Calculated properties

1. cesium lanthanum zinc telluride CsLaZnTe3 in Cmcm: HSE06 volume of the unit cell (Z = 4) 962.4 Å³
2. YRh2GaBC in Fmm2: r2SCAN volume of the unit cell 348.1 Å³, number of atoms in the cell 24
3. TlIO2F2 in Pca21: r2SCAN volume of the unit cell (Z = 4) 451.0 Å³
4. In3Ga3AlAs7 in R3m: SevenNet-l3i5 (machine-learned potential) volume of the unit cell (hexagonal axes, Z = 3) 1103 Å³